DFT results

amorphous Si46S40Te14 by r2SCAN+rVV10 (remark: a learned potential made the glass) → ε_∞ 5.68, ε_static 7.67
a-TiO2-La2O3-Al2O3 (19.7 mol% La2O3 and 7.6 mol% Al2O3, balance TiO2) by r2SCAN+rVV10 (remark: a learned potential made the glass) → ε_∞ 4.63, ε_static 24.8